{"formula": "Ba6NiMn", "sg": "P-31c", "xc": "PBEsol", "remark": "not the ground state", "net magnetic moment [μB/formula unit]": 2.80}
{"formula": "Pd3PtNi8", "sg": "C2/m", "xc": "PBE", "remark": "another spin order may be lower", "net magnetic moment [μB/formula unit]": 6.51}
{"formula": "Ti3IrCo2", "sg": "P-3m1", "xc": "OFR2", "net magnetic moment [μB/formula unit]": 2.62}
{"formula": "Ag4P3", "sg": "P-1", "xc": "r²SCAN+rVV10", "net magnetic moment [μB/formula unit]": 0.00}
{"formula": "Li2Ta2TeO9", "sg": "R3c", "xc": "HSE06", "net magnetic moment [μB/formula unit]": 0.00}
{"formula": "HgCrIrO6", "sg": "C2", "xc": "r2SCAN", "net magnetic moment [μB/formula unit]": 0.00}
{"formula": "Sr2ThSe4", "sg": "P21/c", "xc": "r2SCAN", "net magnetic moment [μB/formula unit]": 0.00}
{"formula": "olivine LiFeAsO4", "sg": "Pnma", "xc": "PBE", "remark": "not the ground state", "net magnetic moment [μB/formula unit]": 4.00}
{"formula": "Zr2TiVTe8", "sg": "C2/m", "xc": "HSE06+D3(BJ)", "remark": "another spin order may be lower", "net magnetic moment [μB/formula unit]": 1.68}
{"formula": "Zr2TiAu", "sg": "P42/mmc", "xc": "r2SCAN", "net magnetic moment [μB/formula unit]": 0.00}
{"formula": "Th2IrTe", "sg": "P63/mmc", "xc": "r²SCAN+rVV10", "net magnetic moment [μB/formula unit]": 0.00}
{"formula": "Li2YSn", "sg": "F-43m", "xc": "r2SCAN", "net magnetic moment [μB/formula unit]": 0.00}
{"formula": "Fe2Rh5Cu", "sg": "I4/mmm", "xc": "r2SCAN", "net magnetic moment [μB/formula unit]": 0.00}
{"formula": "Li3TlCl6", "sg": "R3", "xc": "r²SCANh", "net magnetic moment [μB/formula unit]": 0.00}
{"formula": "Y2BeO4", "sg": "Pnma", "xc": "r2SCAN", "net magnetic moment [μB/formula unit]": 0.00}
{"formula": "Ca3Fe2O6", "sg": "I4/mmm", "xc": "r²SCAN+U", "net magnetic moment [μB/formula unit]": 0.00}
{"formula": "PbNp2Br8", "sg": "C2/m", "xc": "r²SCAN+rVV10", "net magnetic moment [μB/formula unit]": 8.00}
{"formula": "Cs5BrCl4", "sg": "Cmm2", "xc": "PBE", "net magnetic moment [μB/formula unit]": 0.00}
{"formula": "CsCl-type LiPd", "xc": "r2SCAN", "net magnetic moment [μB/formula unit]": 0.00}
{"formula": "Na2CdSe2", "sg": "P21/m", "xc": "r²SCAN+rVV10", "net magnetic moment [μB/formula unit]": 0.00}
{"formula": "Mn2Fe2AsSe2", "sg": "P4/nmm", "xc": "r2SCAN", "remark": "the magnetic order is undecided", "net magnetic moment [μB/formula unit]": 0.00}
{"formula": "CoPd12Zn3", "sg": "P4/mmm", "xc": "r2SCAN", "net magnetic moment [μB/formula unit]": 3.44}
{"formula": "Sr2MnAmO6", "sg": "Fm-3m", "xc": "r²SCAN+U", "net magnetic moment [μB/formula unit]": 0.00}
{"formula": "titanium(III) oxybromide", "sg": "Pmmn", "xc": "rev-vdW-DF2", "net magnetic moment [μB/formula unit]": 0.00}
{"formula": "Na2FeO2F", "sg": "P-3m1", "xc": "r2SCAN", "net magnetic moment [μB/formula unit]": 0.00}
{"formula": "Sc4BeSi5", "sg": "P4/m", "xc": "r2SCAN", "net magnetic moment [μB/formula unit]": 0.00}
{"formula": "Ca5Fe2Cd", "sg": "I4/mcm", "xc": "PBE", "remark": "another spin order may be lower", "net magnetic moment [μB/formula unit]": 4.37}
{"formula": "LiCr2O4", "sg": "Imma", "xc": "r2SCAN", "net magnetic moment [μB/formula unit]": 0.00}
{"formula": "Ba2MnInF9", "sg": "P21", "xc": "r2SCAN", "remark": "another spin order may be lower", "net magnetic moment [μB/formula unit]": 4.99}
{"formula": "Ba3Al2As4", "sg": "Pnma", "xc": "r²SCAN+rVV10", "net magnetic moment [μB/formula unit]": 0.00}
{"formula": "PbBe3ScAlO7", "sg": "Cmc21", "xc": "r2SCAN", "net magnetic moment [μB/formula unit]": 0.00}
{"formula": "CoAg3", "sg": "Pm-3m", "xc": "r²SCAN+rVV10", "remark": "doubtful; another spin order may be lower", "net magnetic moment [μB/formula unit]": 1.98}